r2SCAN+U gives cubic Sr4NiFe3O12 (Im-3m) a volume per atom of 11.3 Å³/atom.